Computed values

DFT-r2SCAN run on MoPt₁₅B₁₆ (molybdenum platinum boride) [#8] finished: unit-cell volume = 740.5 Å³, number of formula units Z = 2, volume per atom = 11.57 Å³
CHGNet 0.3.0 (machine-learned potential) run on TiOS [#216] finished: unit-cell volume = 162.2 Å³, number of atoms in the cell = 12
DFT-r2SCAN run on Zr₇N₈ (zirconium nitride) [#166] finished: unit-cell volume (hexagonal axes) = 550.4 Å³, number of atoms in the cell = 45
SevenNet-0+D3(BJ) (machine-learned potential) run on MgCdCl₄ (magnesium cadmium chloride) [#12] finished: unit-cell volume = 286.5 Å³, number of atoms in the cell = 12, volume per atom = 23.87 Å³
DFT-PBEsol run on intermetallic Ag₂Zn₃Al₃ [#155] finished: unit-cell volume (hexagonal axes) = 374.5 Å³, number of formula units Z = 3
rev-vdW-DF2 run on SbSeI [#186] finished: unit-cell volume (Z = 2) = 198.5 Å³, volume per atom = 33.08 Å³
r2SCAN+rVV10 run on Tl₃S₅ (thallium sulfide) [#2] finished: unit-cell volume = 421.8 Å³, number of atoms in the cell = 16
DFT-PBEsol run on polar orthorhombic ZrO₂ finished: unit-cell volume (Z = 4) = 134.6 Å³
DFT-PBEsol run on α-CsPbBr₃ finished: unit-cell volume (Z = 1) = 203.5 Å³, volume per atom = 40.69 Å³
HSE12s run on Ta₅C₃As₂ [#166] finished: unit-cell volume (hexagonal axes, 30 atoms) = 399.0 Å³, volume per atom = 13.30 Å³
DFT-r2SCAN run on La₂HgGe₂ (lanthanum mercury germanide) [#127] finished: unit-cell volume = 263.7 Å³, number of atoms in the cell = 10
DFT-PBEsol run on SiC [P3m1] finished: unit-cell volume = 103.9 Å³, number of atoms in the cell = 10, volume per atom = 10.39 Å³
r2SCAN+rVV10 run on SnCl₃ (tin chloride) [#5] finished: unit-cell volume (16 atoms) = 464.8 Å³
DFT (LDA) run on Sn₇C (tin carbide) [#215] finished: unit-cell volume (8 atoms) = 227.8 Å³
rev-vdW-DF2 run on 1T-HfSe₂ [#164] finished: unit-cell volume (Z = 1) = 75.30 Å³, volume per atom = 25.10 Å³
DFT-r2SCAN run on La₃Sc₂Ge₃ (lanthanum scandium germanide) [#123] finished: unit-cell volume (Z = 1) = 224.1 Å³
DFT-PBEsol run on intermetallic AuCu₃In₄ [#10] finished: unit-cell volume (8 atoms) = 153.5 Å³
r2SCAN+U run on NaCrTiO4 [P21/m] finished: unit-cell volume = 168.7 Å³, number of formula units Z = 2, volume per atom = 12.05 Å³
DFT-PBE run on TiN (titanium nitride) finished: unit-cell volume = 76.65 Å³, number of atoms in the cell = 8, volume per atom = 9.582 Å³
PET-MAD-S 1.6 (machine-learned potential) run on Cu₂CdGeSe₂Te₂ [#42] finished: unit-cell volume = 827.3 Å³, number of atoms in the cell = 32
DFT-r2SCAN run on PbSnO3 [P4mm] finished: unit-cell volume = 68.86 Å³, number of formula units Z = 1, volume per atom = 13.77 Å³
DFT-PBEsol run on Ga₂STe₂ [#44] finished: unit-cell volume (Z = 2) = 278.9 Å³, volume per atom = 27.89 Å³
DFT-PBE run on hcp Ta [#194] finished: unit-cell volume (2 atoms) = 37.47 Å³, volume per atom = 18.73 Å³
DFT-PBEsol run on Ca₃Mn₂O₈ (calcium manganese oxide) [#166] finished: unit-cell volume (hexagonal axes) = 477.0 Å³, number of formula units Z = 3, volume per atom = 12.23 Å³